Simulation summary

1. ScPt2In (space group P63/mmc): r2SCAN unit cell volume (Z = 2) 148.9 Å³, volume per atom 18.61 Å³
2. LuScTi4Co6 (space group I4/mmm): PET-OMat-S (machine-learned potential) unit cell volume 341.0 Å³, number of formula units Z 2, volume per atom 14.21 Å³